First-principles data

| crystal | space group | functional | bulk modulus B0 [GPa] |
|---|---|---|---|
| orthorhombic CaYPd2Si4 | Amm2 | r²SCAN | 109 |
| cubic Hf3NbO | Pm-3m | r²SCAN | 162 |
| monoclinic MgGa2SnN4 | Pc | r²SCAN+rVV10 | 166 |
| trigonal LaScPt2Ge2 | P-3m1 | r²SCAN | 122 |
| triclinic Ca2InS4 | P-1 | r²SCAN | 39 |
| cubic Hf2MnCo | Fm-3m | r²SCAN | 163 |
| monoclinic KNH2 | P2_1/m | r²SCAN+rVV10 | 21 |
| Cu2HgSiSeS3 | Cm | r²SCAN | 76 |
| trigonal GaSnO3 | P-31m | r²SCAN | 109 |
| TiTa3B4 | Pmm2 | r²SCAN | 280 |
| orthorhombic K2MgH3F | Immm | PBEsol | 28 |
| orthorhombic YSc2PtGa3Ge2 | Amm2 | SevenNet-0 (machine-learned potential) | 83 |
| LiSrGaN2 | C2/m | r²SCAN | 95 |
| tetragonal Ag2WS4 | I-42m | r²SCAN+rVV10 | 25 |
| WPd2 | Immm | PBEsol | 272 |
| Fe3CoB4 | Pm | r²SCAN | 238 |